silver indium selenide AgInSe$_{2}$ (No. 160) by HSE06 with spin–orbit coupling → undoped carriers of each sign (300 K) 3.7e+19 per cm³, undoped carriers of each sign (600 K) 9.1e+19 per cm³, undoped carriers of each sign (900 K) 1.4e+20 per cm³
La2MoO6 (I-42m) by r²SCAN → static dielectric constant 14.9